Formula & Symmetry & System & Method & Remark & Result \\
\hline
scheelite-type RbIO$_4$ & - & Sr substitutional on Rb, in equilibrium with the phases into which the crystal would decompose & r²SCAN with HSE06 band edges & further charges may be stable & formation energy with Fermi level in mid gap -0.38 eV \\
monoclinic ZrO$_2$ & No. 14 & Cl substitutional on O neighboring a Nb substitutional on Zr & DFT-HSE06 & - & binding energy (positive if they attract) (Fermi level at mid-gap) -0.16 eV; binding energy (positive if they attract) (Fermi level at the conduction band's bottom) 0.61 eV; binding energy (positive if they attract) (between neutral defects) 1.15 eV \\